With r2SCAN+rVV10, we obtain for CaMgP2Se6 (R-3) a conventional cell volume (hexagonal axes) of 1523 Å³ and a number of atoms in the cell of 60.

Calculations on RuAl2 (P6222) with r2SCAN meta-GGA yield a cell volume V of 123.9 Å³, a number of atoms in the cell of 9 and a volume per atom of 13.77 Å³.